* InGa5P3As3 (P3m1): PBE unit cell volume (12 atoms) 278.1 Å³, volume per atom 23.18 Å³
* Li₂NpRb₂Se₄ (C2/m): r²SCAN+rVV10 unit cell volume (Z = 2) 488.3 Å³
* Ca₂Li₂O₁₃Si₅ (P1̄): r2SCAN unit cell volume 535.5 Å³, number of atoms in the cell 44
* BrIK₂ (P4/mmm): PBE volume of the conventional unit cell 148.1 Å³, number of atoms in the cell 4, volume per atom 37.03 Å³
* C₂SiTa (R3m): r2SCAN unit cell volume (hexagonal axes) 147.1 Å³, number of formula units Z 3
* beta-AgLi (Pm3̄m): CHGNet 0.3.0 (machine-learned potential) unit cell volume 32.68 Å³, number of formula units Z 1, volume per atom 16.34 Å³
* PbCu2O3 (P2/m): PBEsol unit cell volume 80.91 Å³, number of formula units Z 1
* MoO₆W (P2₁/m): LDA unit cell volume 216.6 Å³, number of formula units Z 2
* Cd₄SSeTe₂ (Pmm2): LDA cell volume 230.2 Å³, number of atoms in the cell 8, volume per atom 28.78 Å³
* BaO₂Sc₂ (I4/mmm): PBEsol unit-cell volume 236.0 Å³, number of formula units Z 2, volume per atom 23.60 Å³
* Cr₂N₅Zr₃ (C2/m): PET-OMat-S (machine-learned potential) cell volume V 216.9 Å³, number of atoms in the cell 20
* α-quartz GeO₂: LDA unit-cell volume 116.0 Å³, number of formula units Z 3
* N₆Zr₅ (P6₃/mmc): r2SCAN unit cell volume (Z = 2) 264.4 Å³
* NiPtSi₂Ti₂ (R3m): LAK cell volume (hexagonal axes) 286.5 Å³, number of formula units Z 3, volume per atom 15.92 Å³
* Cr₃Nb₆VZr₂ (Cmmm): MACE-MPA-0 (machine-learned potential) unit cell volume (24 atoms) 406.6 Å³
* ZnGa2S2Te2 (C2): PBEsol cell volume V (14 atoms) 352.3 Å³, volume per atom 25.16 Å³
* Ge₂SeTe (R3̄m): HSE06 cell volume (hexagonal axes) 290.8 Å³, number of formula units Z 3
* BaP₄Pa₂ (I4̄2d): PBEsol unit-cell volume 614.9 Å³, number of formula units Z 4, volume per atom 21.96 Å³
* In₂S₈Zn₅ (C2): r2SCAN volume of the conventional unit cell 651.6 Å³, number of atoms in the cell 30
* FeIn₂SSe₃ (Pc): r²SCAN+rVV10 unit cell volume (14 atoms) 347.9 Å³
* B₅N₈Sc₃ (P3m1): PBE+D3(BJ) unit cell volume 159.3 Å³, number of formula units Z 1
* MgO₃Zn₂ (I4̄m2): r2SCAN volume of the unit cell (Z = 2) 142.0 Å³
* HRhS₂ (Pmn2₁): HSE06+D3 cell volume (Z = 2) 126.2 Å³
* C₄HfV₂W (C2/m): HSE06 volume of the conventional unit cell 159.8 Å³, number of formula units Z 2, volume per atom 9.987 Å³